Simulation summary

With r2SCAN+rVV10, we obtain for In₂GaI₈ in C2/m, #12 an energy above hull of 86 meV/atom, a cohesive energy of 2.31 eV/atom, a density of 4.85 g/cm³ and a formation energy with spin-orbit coupling of -0.493 eV/atom.

With r2SCAN+U, we obtain for CoFeTa₄O₁₂ in Cmmm, #65 an energy above hull of 0.0 meV/atom, a density of 8.23 g/cm³ and a formation energy with spin-orbit coupling of -2.838 eV/atom.

With r2SCAN, we obtain for Ag₂HgCl₂F₂ in C2/m, #12 an energy above hull of 50 meV/atom, a cohesive energy of 2.52 eV/atom, a density of 6.23 g/cm³ and a formation energy with spin-orbit coupling of -1.000 eV/atom.

With r2SCAN+rVV10, we obtain for Rb₂CuMnS₄ in Fddd, #70 an energy above hull of 37 meV/atom, a cohesive energy of 3.64 eV/atom and a density of 3.41 g/cm³.

With r2SCAN, we obtain for InTiIrO₆ in P4₂nm, #102 an energy above hull of 58 meV/atom, a cohesive energy of 5.36 eV/atom, a density of 7.33 g/cm³ and a formation energy with spin-orbit coupling of -1.897 eV/atom.

With r2SCAN+rVV10, we obtain for KNaSnS₂ in C2/m, #12 an energy above hull of 59 meV/atom, a cohesive energy of 3.36 eV/atom, a density of 2.94 g/cm³ and a formation energy with spin-orbit coupling of -1.025 eV/atom.

Calculations on K₂Ag₂ZrS₄ in C222, #21 with r2SCAN+rVV10 yield an energy above hull of 49 meV/atom, a cohesive energy of 4.10 eV/atom and a density of 3.67 g/cm³.

Calculations on Ba2GeBi2 in P21/c with r2SCAN+rVV10 yield an energy above hull of 31 meV/atom, a cohesive energy of 3.58 eV/atom, a density of 6.72 g/cm³ and a formation energy with spin-orbit coupling of -0.859 eV/atom.

With r2SCAN, we obtain for AcCrO₄F in C2/m, #12 an energy above hull of 16 meV/atom, a cohesive energy of 5.64 eV/atom, a density of 4.63 g/cm³ and a formation energy with spin-orbit coupling of -2.887 eV/atom.

With r2SCAN, we obtain for NaSr2CmTi4O12 in P-42m (remark: One compound that might be among its lowest competing phases, Na9Sr2Cm9Ti20O60 (structure by analogy, space group Pm, with 100 atoms in its primitive cell), went uncalculated, so the energy above the hull may be too low) an energy above hull of 16 meV/atom.

Calculations on C₆H₁₀INO₂ in P-1, #2 with r2SCAN+rVV10 yield an energy above hull of 184 meV/atom, a cohesive energy of 4.40 eV/atom, a density of 2.16 g/cm³ and a formation energy with spin-orbit coupling of -0.317 eV/atom.

Calculations on W₂O₂Te₃Se₄Cl₈ in Cc, #9 with r2SCAN+U+rVV10 yield an energy above hull of 0.0 meV/atom and a density of 4.69 g/cm³.

Calculations on C₁₄H₁₉N₃O₃ in P2₁, #4 with r2SCAN+rVV10 yield an energy above hull of 123 meV/atom, a cohesive energy of 4.77 eV/atom and a density of 1.31 g/cm³.

Calculations on NaZnCl3 in C2/c with r2SCAN+rVV10 yield an energy above hull of 32 meV/atom, a cohesive energy of 3.04 eV/atom and a density of 2.59 g/cm³.

With r2SCAN, we obtain for Sr₂Ca₆IrPd in Fm-3m, #225 an energy above hull of 41 meV/atom, a cohesive energy of 2.99 eV/atom, a density of 3.20 g/cm³ and a formation energy with spin-orbit coupling of -0.250 eV/atom.

Calculations on BaCr₁₀S₁₆ in P-1, #2 with r2SCAN yield an energy above hull of 0.0 meV/atom, a cohesive energy of 4.30 eV/atom and a density of 3.79 g/cm³.